First-principles data

r2SCAN gives Sn3Pd12Co (space group No. 123) a formation energy per atom of -0.36 eV atom⁻¹.

r2SCAN+rVV10 gives thallium bismuth sulfide (space group No. 166) an electron effective mass m* of 0.20 m0.

r2SCAN gives RhZn2O4 (space group No. 91) an elastic tensor component C11 of 263 GPa, an elastic tensor component C12 of 122 GPa, an elastic tensor component C13 of 147 GPa, an elastic tensor component C33 of 239 GPa, an elastic tensor component C44 of 68.2 GPa and an elastic tensor component C66 of 46.3 GPa.

r2SCAN + SOC gives HfMnRh2 (space group P4/mmm) a magneto-crystalline anisotropy energy density K_MCA of -0.68 MJ/m³, a MAE of -0.26 meV per magnetic atom and a magnetic polarization J (spin only) of 0.89 T.

r2SCAN gives GaMgLa4 (space group No. 6) a distance between nearest lanthanum atoms of 3.18 Å, a nearest-neighbour La–Ga distance of 3.23 Å and a nearest-neighbour La–Mg distance of 3.46 Å.

HSE06 gives AgPt3O6 (space group Cmmm) a computed band gap E_g of 0.00 eV.

r2SCAN gives a substitutionally disordered alloy of Cu2ZnSi0.375Sn0.625S4 (space group No. 31) a mixing enthalpy of 7.4 meV/atom, a regular solution parameter Ω of 0.254 eV per shared site, a D_calc of 4.41 g/cc and a volume expansion relative to Vegard's rule of 0.1 %.

HSE06 + SOC gives electrons in Li4Ta3NbO12 (space group R3) a Seebeck coefficient at 900 K and a carrier concentration of 1e+18 cm⁻³ of -806 μV/K, a Seebeck coefficient at 900 K and a carrier concentration of 1e+19 cm⁻³ of -608 μV/K, a Seebeck coefficient at 900 K and a carrier concentration of 1e+20 cm⁻³ of -409 μV/K and a Seebeck coefficient at 900 K and a carrier concentration of 1e+21 cm⁻³ of -210 μV/K.

r2SCAN predicts that AlMo2Sc (space group No. 99) has an intensity reflection coefficient at 450 nm of 54 %, an intensity reflection coefficient at 550 nm of 60 %, an intensity reflection coefficient at 633 nm of 59 % and an intensity reflection coefficient at 650 nm of 59 %.

r2SCAN gives N on O's site next to Zn on Ga's site in β-Ga2O3 (space group C2/m) (remark: the host may rearrange around N_O–Zn_Ga(+4)) a (3+/4+) level relative to the valence band maximum of -0.23 eV.

r2SCAN+SOC gives Ti2HfN3 (space group No. 129) a density of states within about 0.4 eV of the Fermi energy of 0.383 states/eV per atom.

r2SCAN predicts that the (10-10) surface of Ba5Ga2Al3Sn (space group P-6m2) (ending in half a plane of Ba over 2 Al) has a vacuum work function of 2.14 eV.

HSE06 + SOC predicts that n-type conduction in Y3PO3 (space group No. 12) has a maximum power factor per unit relaxation time (PF/τ) at 300 K of 15 ×10¹⁰ W/(m K² s), a maximum power factor per unit relaxation time (PF/τ) at 600 K of 24 ×10¹⁰ W/(m K² s) and a maximum power factor per unit relaxation time (PF/τ) at 900 K of 28 ×10¹⁰ W/(m K² s).

r2SCAN+rVV10 predicts that ZnHPO4·H2O (space group P-1) has an elastic shear modulus of 24 GPa and an E of 62 GPa.

r2SCAN+D3(BJ) predicts that bismuth at the sulfur position (Bi_{S}) (site 2 of 3) in titanium trisulfide (space group No. 11) (substitution level 1/24) has a net spin magnetic moment per cell of 1.075 μ_B and a largest local magnetic moment (spin contribution) of 0.227 μ_B.

r2SCAN gives Ru3ScC (space group No. 221) a mean Bader charge on scandium atoms of 1.62 e, a mean Bader charge on ruthenium atoms of -0.19 e and a mean Bader charge on carbon atoms of -1.05 e.

r2SCAN predicts that Pt2NiSr2 (space group No. 71) has a Ni 3d orbital occupancy per atom of 9.0, a mean energy of the filled nickel 3d states measured from the Fermi level of -1.21 eV, a Pt 5d orbital occupancy per atom of 9.3 and a mean energy of the filled platinum 5d states measured from the Fermi level of -3.14 eV.

r2SCAN gives Au2KFr (space group No. 38) an E_g (r2SCAN, no SOC) of 0.20 eV.

HSE06 + SOC gives electrons in BaCu2GeS4 (space group P3121) a maximum power factor per unit relaxation time (PF/τ) at 300 K of 7.9 ×10¹⁰ W/(m K² s), a maximum power factor per unit relaxation time (PF/τ) at 600 K of 18 ×10¹⁰ W/(m K² s) and a maximum power factor per unit relaxation time (PF/τ) at 900 K of 25 ×10¹⁰ W/(m K² s).

r2SCAN predicts that PbRa4F10 (space group No. 166) has a conduction-band effective mass parallel to the ab plane of 0.55 m0 and a c-axis electron effective mass of 0.56 m0.

PBE0 predicts that Al4GeO8 (space group No. 12) has a formation energy per atom of -2.83 eV atom⁻¹.

PET-OMat-S (machine-learned potential) gives InCs2Br5 (space group No. 123) a volume per atom of 44.0 Å³ per atom.

HSE06 gives C20H12Cd3N14S6 (space group No. 2) a computed smallest valence-to-conduction band separation at the same k-point of 3.31 eV and a computed E_g (with SOC) of 3.28 eV.

r2SCAN predicts that NbTiHf2N4 (space group No. 166) has a formation energy per atom of -1.71 eV atom⁻¹.